SevenNet-0+D3(BJ) (machine-learned potential) gives Cs2SrBe2F8 (R-3m) an atomic volume of 16.1 Å^3/atom. r2SCAN predicts that Pd6AgZn2 (Fmmm) has a Fermi-level DOS projected onto Pd 4d orbitals (per eV per Pd atom) of 0.42, a Fermi-level DOS projected onto Ag 4d orbitals (per eV per Ag atom) of 0.11 and a Fermi-level DOS projected onto Zn 3d orbitals (per eV per Zn atom) of 0.006. r2SCAN gives Hf2V4Si3C3 (C2/c) a DOS at the Fermi level of 0.56 per eV per atom. r2SCAN with HSE06 band edges gives a copper dopant on a carbon site in Si2(CN2)N2 (Aea2) (Δμ from equilibrium with the host's decomposition products) a defect formation energy at mid-gap of 4.93 eV.